Simulation summary

Task: estimate the LDA result for filled skutterudite Ru4CeP12.
Answer: volume of the conventional unit cell (Z = 2) 506.1 Å³

Task: estimate the SevenNet-0 (machine-learned potential) result for NbHfB2 in R-3m, #166.
Answer: volume of the conventional unit cell (hexagonal axes) 160.5 Å³ and number of atoms in the cell 12